- η-MgZn<sub>2</sub> (P6<sub>3</sub>/mmc, #194), neutral vacant magnesium site (Va<sub>Mg</sub>), Mg-rich regime: r²SCAN E<sub>f</sub> (unrelaxed) 1.15 eV
- barium pyroselenite (P2<sub>1</sub>/c, #14), neutral vacant barium site (Va<sub>Ba</sub>), Ba-rich regime: r²SCAN E<sub>f</sub> (unrelaxed) 12.04 eV, variation of the total magnetic moment 2 μB